DFT results

DFT (r2SCAN) gives SrAg3Si (space group P4/nmm) a spectral width of the indefinite-permittivity range of 0.00 eV and an average interband ε₂ between 800 and 2500 nm of 16.